{"compound": "Cu2ZnGeTe3S", "space_group": "Cm", "system": "Sb on Ge's site, in the growth that favours it most", "method": "r2SCAN+rVV10 with HSE06 band edges", "remark": "further charges may be stable", "formation energy with Fermi level in mid gap [eV]": 1.03}
{"compound": "CuAl(001) (C2/m)/MnPd(001) (P4/mmm) interface", "method": "r2SCAN+rVV10", "work of separation [J/m²]": 3.49, "shortest distance across [Å]": 2.53, "contact potential [eV]": 0.08}